DFT results

Calculations on Sc4Rh2PdAu (R-3m) with DFT (r2SCAN) yield an absorption of a small sphere in water (400 to 700 nm) of 26 μm²/μm³ and an absorption of a small sphere in water (700 to 1350 nm) of 7.3 μm²/μm³.
With DFT (r2SCAN), we obtain for MgPt3Ga3 (R-3) an absorption of a small sphere in water (400 to 700 nm) of 13 μm²/μm³ and an absorption of a small sphere in water (700 to 1350 nm) of 4.7 μm²/μm³.
Calculations on Sr2IrZn (R3m) with r2SCAN+rVV10 yield an absorption of a small sphere in water (400 to 700 nm) of 27 μm²/μm³ and an absorption of a small sphere in water (700 to 1350 nm) of 10 μm²/μm³.
Calculations on IrAsO4 (I4_1md) with DFT (r2SCAN) yield an absorption of a small sphere in water (400 to 700 nm) of 7.6 μm²/μm³ and an absorption of a small sphere in water (700 to 1350 nm) of 6.2 μm²/μm³.
With DFT (r2SCAN), we obtain for La2RuGa2 (C2/m) an absorption of a small sphere in water (400 to 700 nm) of 15 μm²/μm³ and an absorption of a small sphere in water (700 to 1350 nm) of 4.5 μm²/μm³.
Calculations on CaYMg14 (P4/mmm) with DFT (r2SCAN) yield an absorption of a small sphere in water (400 to 700 nm) of 13 μm²/μm³ and an absorption of a small sphere in water (700 to 1350 nm) of 2.2 μm²/μm³.
With DFT (r2SCAN), we obtain for beta-CeS2 an absorption of a small sphere in water (400 to 700 nm) of 3.3 μm²/μm³ and an absorption of a small sphere in water (700 to 1350 nm) of 0.86 μm²/μm³.
Calculations on Pd3RhTe8 (C2/m) with r2SCAN+rVV10 yield an absorption of a small sphere in water (400 to 700 nm) of 15 μm²/μm³ and an absorption of a small sphere in water (700 to 1350 nm) of 3.7 μm²/μm³.
Calculations on NbTe4 (P4/mcc) with r2SCAN+rVV10 yield an absorption of a small sphere in water (400 to 700 nm) of 9.7 μm²/μm³ and an absorption of a small sphere in water (700 to 1350 nm) of 3.7 μm²/μm³.
With DFT (r2SCAN), we obtain for CrMnFe (P3m1) an absorption of a small sphere in water (400 to 700 nm) of 11 μm²/μm³ and an absorption of a small sphere in water (700 to 1350 nm) of 4.7 μm²/μm³.
Calculations on HfZrBiSb (P-6m2) with r2SCAN+rVV10 yield an absorption of a small sphere in water (400 to 700 nm) of 13 μm²/μm³ and an absorption of a small sphere in water (700 to 1350 nm) of 5.5 μm²/μm³.
With DFT (r2SCAN), we obtain for AgPt2Se4 (Fd-3m) an absorption of a small sphere in water (400 to 700 nm) of 14 μm²/μm³ and an absorption of a small sphere in water (700 to 1350 nm) of 6.6 μm²/μm³.
Calculations on Zr4TiCo (P4/mcc) with DFT (r2SCAN) yield an absorption of a small sphere in water (400 to 700 nm) of 14 μm²/μm³ and an absorption of a small sphere in water (700 to 1350 nm) of 3.9 μm²/μm³.
Calculations on Ca4Y3S8 (C2/m) with DFT (r2SCAN) yield an absorption of a small sphere in water (400 to 700 nm) of 1.1 μm²/μm³ and an absorption of a small sphere in water (700 to 1350 nm) of 9.8 μm²/μm³.
With DFT (r2SCAN), we obtain for Ca3Ga3Al2 (Cmcm) an absorption of a small sphere in water (400 to 700 nm) of 13 μm²/μm³ and an absorption of a small sphere in water (700 to 1350 nm) of 4.5 μm²/μm³.
Calculations on AgCuScSe3 (Cmcm) with r2SCAN+rVV10 yield an absorption of a small sphere in water (400 to 700 nm) of 9.4 μm²/μm³ and an absorption of a small sphere in water (700 to 1350 nm) of 13 μm²/μm³.
Calculations on Ti2CSe (R3m) with DFT (r2SCAN) yield an absorption of a small sphere in water (400 to 700 nm) of 13 μm²/μm³ and an absorption of a small sphere in water (700 to 1350 nm) of 5.7 μm²/μm³.
With DFT (r2SCAN), we obtain for Co2Ni5Cu (Immm) an absorption of a small sphere in water (400 to 700 nm) of 13 μm²/μm³ and an absorption of a small sphere in water (700 to 1350 nm) of 3.3 μm²/μm³.
Calculations on La3Pt8Ge3 (C2/m) with DFT (r2SCAN) yield an absorption of a small sphere in water (400 to 700 nm) of 15 μm²/μm³ and an absorption of a small sphere in water (700 to 1350 nm) of 5.4 μm²/μm³.
Calculations on Sr2Mg4InGe3 (P-4m2) with DFT (r2SCAN) yield an absorption of a small sphere in water (400 to 700 nm) of 11 μm²/μm³ and an absorption of a small sphere in water (700 to 1350 nm) of 8.0 μm²/μm³.
Calculations on Hf11Ga10 (I4/mmm) with DFT (r2SCAN) yield an absorption of a small sphere in water (400 to 700 nm) of 15 μm²/μm³ and an absorption of a small sphere in water (700 to 1350 nm) of 4.2 μm²/μm³.
Calculations on Zr3IrZn2 (P-3m1) with DFT (r2SCAN) yield an absorption of a small sphere in water (400 to 700 nm) of 17 μm²/μm³ and an absorption of a small sphere in water (700 to 1350 nm) of 4.6 μm²/μm³.
With DFT (r2SCAN), we obtain for Ca5InGa2 (I4/mcm) an absorption of a small sphere in water (400 to 700 nm) of 37 μm²/μm³ and an absorption of a small sphere in water (700 to 1350 nm) of 7.3 μm²/μm³.
With DFT (r2SCAN), we obtain for SrPdZn6 (P4/mmm) an absorption of a small sphere in water (400 to 700 nm) of 18 μm²/μm³ and an absorption of a small sphere in water (700 to 1350 nm) of 2.7 μm²/μm³.
Calculations on LaZrTi (P4/nmm) with DFT (r2SCAN) yield an absorption of a small sphere in water (400 to 700 nm) of 13 μm²/μm³ and an absorption of a small sphere in water (700 to 1350 nm) of 3.4 μm²/μm³.
Calculations on Y4NiGa12 (Im-3m) with DFT (r2SCAN) yield an absorption of a small sphere in water (400 to 700 nm) of 10 μm²/μm³ and an absorption of a small sphere in water (700 to 1350 nm) of 3.5 μm²/μm³.
With r2SCAN+rVV10, we obtain for Zr5P2Se4 (R-3m) an absorption of a small sphere in water (400 to 700 nm) of 19 μm²/μm³ and an absorption of a small sphere in water (700 to 1350 nm) of 4.7 μm²/μm³.
With DFT (r2SCAN), we obtain for Zr2RhAl (Amm2) an absorption of a small sphere in water (400 to 700 nm) of 15 μm²/μm³ and an absorption of a small sphere in water (700 to 1350 nm) of 4.2 μm²/μm³.
With DFT (r2SCAN), we obtain for ZrTi2O (Cmmm) an absorption of a small sphere in water (400 to 700 nm) of 14 μm²/μm³ and an absorption of a small sphere in water (700 to 1350 nm) of 4.2 μm²/μm³.
Calculations on YPd4Au8 (I4/mmm) with DFT (r2SCAN) yield an absorption of a small sphere in water (400 to 700 nm) of 19 μm²/μm³ and an absorption of a small sphere in water (700 to 1350 nm) of 5.6 μm²/μm³.
Calculations on Ba2Au4Ga3Ge (P-4m2) with DFT (r2SCAN) yield an absorption of a small sphere in water (400 to 700 nm) of 22 μm²/μm³ and an absorption of a small sphere in water (700 to 1350 nm) of 4.8 μm²/μm³.
With DFT (r2SCAN), we obtain for SrPtAu2In (Imm2) an absorption of a small sphere in water (400 to 700 nm) of 25 μm²/μm³ and an absorption of a small sphere in water (700 to 1350 nm) of 6.3 μm²/μm³.